Computed values

- B4 Ir3 Rh3 Sc2 in P2/m: r2SCAN B0 252 GPa
- ordered Sc0.2In0.8N in Cmc2_1: r2SCAN enthalpy of formation -0.45 eV per atom
- double perovskite Sr2CaWO6(10-1) in P2_1/c, outermost layer O, subsurface O: r2SCAN out-of-plane displacement of outer oxygen atoms (positive away from the slab centre) -0.26 Å
- ordered Si0.5Ge0.5 in P2_1, -3% uniaxial strain along [100]: r2SCAN low-frequency dielectric constant 21.6
- K1 Na3 O5 W1 in C2/m: HSE06 calculated band gap 5.36 eV
- C1 La1 Mn2 Si1 in Cmcm: r2SCAN Drude plasma energy ħΩ_p 1.64 eV, Fermi velocity vF (rms) 2.03 ×10⁵ m/s, product of resistivity and mean free path 40.9 ×10⁻¹⁶ Ω m², minimum plasma frequency 0.98 eV, largest principal value of ωp 2.25 eV, product of resistivity and electron mean free path along the most favourable axis 23.8 ×10⁻¹⁶ Ω m²
- orthorhombic bismuth niobate: HSE06 electronic dielectric constant 5.07, lowest zone-center optical phonon frequency 32 1/cm, highest Γ-point phonon frequency including LO–TO splitting 908 1/cm
- Rh3 Y1 Zn2 in P6/mmm: r2SCAN enthalpy of formation -0.54 eV per atom
- Mo1 O8 Ti1 W1 in P2_1: HSE06 calculated band gap 3.17 eV
- Ac1 Ca1 O6 Pu1 in P-31c: r²SCAN+U mean Bader effective charge QB of Ca 1.59 e, mean Bader effective charge QB of Ac 2.40 e, mean Bader effective charge QB of Pu 2.75 e, mean Bader effective charge QB of O -1.12 e
- a-Te56Sb21Ag15Se8: r²SCAN+rVV10 (remark: a learned potential made the glass; this method failed its lab check; its conductivities tend to be low) kAF (T = 300 K) 0.174 W/(m K), thermal diffusivity a (T = 300 K) 0.135 mm²/s
- Pt2 Te1 in P6_3/mmc: r2SCAN CIE L* 83, a* 2, color parameter b* 7, CIELAB chroma C* 7
- ottemannite tin sesquisulfide in Pnma: full matrix elements in PBEsol, on HSE06's bands μp (full-matrix-element calculation) 34 cm2/V·s
- Au3 Co1 Ti8 in P4/mmm: r2SCAN Drude plasma energy ħΩ_p 3.11 eV, Fermi velocity vF (rms) 3.57 ×10⁵ m/s, product of resistivity and mean free path 19.7 ×10⁻¹⁶ Ω m², minimum plasma frequency 1.64 eV, largest principal value of ωp 3.63 eV, product of resistivity and electron mean free path along the most favourable axis 14.5 ×10⁻¹⁶ Ω m²
- As1 Ba1 Se3 in P2_1/c, Sb dopant on a Se site, site 4e at 0.36 0.5 0.27: r²SCAN+rVV10 with HSE06 band edges (remark: further charges may be stable) trap level Et − Ev (+2/0) 0.71 eV, trap depth Ec − Et (+2/0) 1.70 eV, trap level Et − Ev (0/-1) 1.25 eV, trap depth Ec − Et (0/-1) 1.17 eV
- molybdenum triiodide (MoI3) in P6_3/mcm: r²SCAN+U+rVV10 single-axis rms displacement u_rms (Mo, 298 K) 0.135 Å, single-axis rms displacement u_rms (I, 298 K) 0.157 Å